La2(CN2)NCl [Cmmm]; HSE06; calculated Eg 2.74 eV
Zr-Ta-Co compound Zr3TaCo8 [R3m]; r2SCAN; calculated Eg 0.00 eV
LaI2Cl [Cmcm]; r2SCAN+rVV10; calculated Eg 2.91 eV
K6O2S [C2/m]; HSE06; calculated Eg 1.79 eV
thorium gallium silicide (ThGaSi) [I41md]; r2SCAN; calculated Eg 0.00 eV
Sc-Co-Al-Ga compound ScCo2AlGa [Cmme], m/n superlattice, m = 2, n = 2; TASK; calculated Eg 0.00 eV
ZrS2 [P63mc]; r2SCAN+D3(BJ); calculated Eg 1.28 eV; vs observed: ZrS2 (P-3m1): band gap 1.82 eV
AgZnSO4F [C2/c], with the lattice vectors of NaZnSO4F; GW (G0W0@r2SCAN); calculated Eg 5.59 eV
ZnIn2SnAs4 [I-42m]; GW (G0W0@HSE06); calculated Eg 0.66 eV
Rb2GeO3 [Cmc21]; HSE06; calculated Eg 4.63 eV
lithium bismuth oxide (LiBiO3) [Pccn]; G0W0 with spin-orbit coupling; calculated Eg 1.81 eV; vs observed: optical gap 1.63 eV (diffuse reflectance)
tin mercury zinc sulfide (SnHg2Zn2S5) [C2221]; HSE06; calculated Eg 0.76 eV
scandium zirconium nitride (Sc2Zr2N3) [C2/m]; r2SCAN; calculated Eg 0.00 eV
cesium indium chromium fluoride (CsIn2CrF6) [Pnnm]; HSE06; calculated Eg 3.74 eV
CaLaNiPd [Amm2]; r2SCAN; calculated Eg 0.00 eV
indium yttrium silicide (In2YSi2) [I4/mmm]; vdW-DF2; calculated Eg 0.00 eV